Simulation summary

Formula; Symmetry; Functional; Valence-band DOS effective mass md* from HSE06 [mₑ]; HSE06 hole complexity factor; Smallest eigenvalue of the HSE06 hole effective mass tensor [mₑ]; Largest principal hole effective mass (HSE06) [mₑ]; HSE06 minimum direct VB1–VB2 splitting near the VBM [eV]; Assured hole Fermi surface complexity factor (HSE06)
Be1 Po1; F-43m, #216; hybrid DFT (HSE06); 0.44; 2.0; 0.27; 0.27; 0.00; 2.0